Computed values

With PET-OMAD-S+D3(BJ) (machine-learned potential), we obtain for ordered ScSi<sub>0.5</sub>Ge<sub>0.5</sub>Se<sub>3</sub> (R3) a volume of 22.3 Å³ per atom. Calculations on substitutional vanadium on the niobium site in Ba<sub>2</sub>Nb<sub>2</sub>O<sub>7</sub> (Cmc2<sub>1</sub>) (at (0, 0.34, 0.45), Wyckoff 4a) with r2SCAN with HSE06 band edges yield a unpaired electrons (charge +3) of 1, a unpaired electrons (charge +2) of 0.00, a unpaired electrons (charge 0) of 0.00 and a unpaired electrons (charge -1) of 1. With r2SCAN+rVV10, we obtain for P-43m Cu<sub>3</sub>VSe<sub>4</sub> (100) on top of F-43m BeSe (100) a shortest distance across of 2.27 Å. With r²SCAN, we obtain for Sc<sub>4</sub>PdAg (Cmmm) a density of 5.129 g/cm³, a mean distance to the nearest neighbour of 2.882 Å, a lattice constant a of 4.655 Å, a lattice constant b of 11.72 Å, a lattice constant c of 4.677 Å and a mean distance from the Sc site to its 12 nearest neighbours of 3.192 Å. With MACE-MPA-0 (machine-learned potential), we obtain for Pb<sub>7</sub>SnSe<sub>8</sub> (Fm-3m) a volume of 29.9 Å³ per atom. Calculations on p-type carriers in Ca<sub>3</sub>SeS<sub>2</sub> (P-3m1) with HSE06+SOC yield a Seebeck coefficient at 900 K (doping 1e+18 per cm³) of 647 μV/K, a Seebeck coefficient at 900 K (doping 1e+19 per cm³) of 449 μV/K, a Seebeck coefficient at 900 K (doping 1e+20 per cm³) of 261 μV/K and a Seebeck coefficient at 900 K (doping 1e+21 per cm³) of 112 μV/K. Calculations on ordered In<sub>0.1</sub>Ga<sub>0.1</sub>Al<sub>0.8</sub>As<sub>0.4</sub>P<sub>0.6</sub> (Pm) (biaxially strained by +1.5% in the (001) plane) with r2SCAN50 yield a calculated band gap of 4.24 eV. With r2SCAN+SOC, we obtain for conduction electrons in Ag<sub>2</sub>GeF<sub>6</sub> (P2<sub>1</sub>/c) a Seebeck coefficient at 600 K (doping 1e+18 per cm³) of -492 μV/K, a Seebeck coefficient at 600 K (doping 1e+19 per cm³) of -297 μV/K and a Seebeck coefficient at 600 K (doping 1e+20 per cm³) of -123 μV/K.